Calculated properties

Zr$_{3}$Nb$_{6}$Ga in P4mm
functional: PBE
calculated density: 7.74 g/cm3
energy above the convex hull of competing phases: 56 meV/atom
cohesive energy: 6.40 eV per atom
density of states at the Fermi level: 1.50 per eV per atom

V$_{6}$O$_{13}$ (hexavanadium tridecaoxide) in Cm
functional: r2SCAN
calculated density: 3.87 g/cm3
energy above the convex hull of competing phases: 34 meV/atom
cohesive energy: 5.98 eV per atom
density of states at the Fermi level: 0.23 per eV per atom
expt.: V6O13 (C2/m): density 3.91 g/cm³

CdV$_{2}$O$_{4}$ in I4$_{1}$/a
functional: r²SCAN+U
calculated density: 5.59 g/cm3
energy above the convex hull of competing phases: -26 meV/atom
expt.: CdV2O4 (Fd-3m): density 5500 kg/m³, or 5.5 g/cm³

Li$_{2}$HfWO$_{6}$ in R3
functional: r2SCAN
calculated density: 7.38 g/cm3
energy above the convex hull of competing phases: 41 meV/atom
cohesive energy: 6.25 eV per atom

HfCoAl in Pnma
functional: r2SCAN
calculated density: 9.61 g/cm3
energy above the convex hull of competing phases: 40 meV/atom
cohesive energy: 5.38 eV per atom
density of states at the Fermi level: 0.58 per eV per atom

CsIO3 in Pmn21
functional: r2SCAN
calculated density: 4.96 g/cm3
cohesive energy: 3.11 eV per atom
expt.: CsIO3 (cubic, Pm-3m): density 4.85 g/cm³

ZrBr$_{4}$ (zirconium tetrabromide) in P2/c
functional: r²SCAN+rVV10
calculated density: 4.25 g/cm3
energy above the convex hull of competing phases: -174 meV/atom
cohesive energy: 3.96 eV per atom
expt.: ZrBr4 (Pa-3): cohesive energy 3.75 eV per atom (heats of formation); ZrBr4 (cubic, Pa-3): density 3.98 g/cm³ (298 K)

As2SeS2 in Cmc21
functional: r²SCAN+rVV10
calculated density: 3.69 g/cm3
cohesive energy: 3.13 eV per atom

tetragonal CsAuCl$_{3}$ perovskite
functional: r²SCAN+rVV10
calculated density: 4.98 g/cm3
energy above the convex hull of competing phases: -29 meV/atom
cohesive energy: 3.03 eV per atom

La2ThAl3 in Cmcm
functional: r2SCAN
calculated density: 5.67 g/cm3
energy above the convex hull of competing phases: 49 meV/atom
cohesive energy: 4.48 eV per atom
density of states at the Fermi level: 0.77 per eV per atom

Cr3MoSe6 in R-3
functional: r2SCAN
calculated density: 5.86 g/cm3
energy above the convex hull of competing phases: 78 meV/atom
cohesive energy: 3.85 eV per atom

KSbO2 in C2/c
functional: r2SCAN
calculated density: 4.25 g/cm3
energy above the convex hull of competing phases: -37 meV/atom
cohesive energy: 3.92 eV per atom

Hg$_{2}$Sn$_{3}$F$_{14}$ in I4/m
functional: r2SCAN
calculated density: 5.09 g/cm3
energy above the convex hull of competing phases: 32 meV/atom
cohesive energy: 3.57 eV per atom

RbBiF4 in P4/mmm
functional: r2SCAN
calculated density: 5.86 g/cm3
energy above the convex hull of competing phases: 30 meV/atom
cohesive energy: 3.84 eV per atom
expt.: RbBiF4 (Fm-3m): density 6.3 g/cm³

alpha-titanium nitride iodide in Pmmn
functional: r²SCAN+D4
calculated density: 4.96 g/cm3

Lu$_{2}$BiThO$_{4}$ in P4/mmm
functional: r2SCAN
calculated density: 10.11 g/cm3
energy above the convex hull of competing phases: 35 meV/atom
cohesive energy: 6.86 eV per atom
density of states at the Fermi level: 0.07 per eV per atom